Computed values

BiS4Tl5 (space group #12) by r2SCAN+rVV10 => mean Bader atomic volume of thallium 30.6 Å³, mean Bader atomic volume of bismuth 21.8 Å³, mean Bader atomic volume of sulfur 27.4 Å³
Ag5AlLa6 (space group #65) by DFT (r2SCAN) => mean Bader atomic volume of lanthanum 25.1 Å³, mean Bader atomic volume of silver 30.5 Å³, mean Bader atomic volume of aluminum 30.6 Å³
Ca3Cu2 (space group #36) by r2SCAN+rVV10 => mean Bader atomic volume of calcium 20.8 Å³, mean Bader atomic volume of copper 34.5 Å³
tetragonal AgI (space group #129) by r2SCAN+rVV10 => mean Bader atomic volume of silver 21.5 Å³, mean Bader atomic volume of iodine 40.7 Å³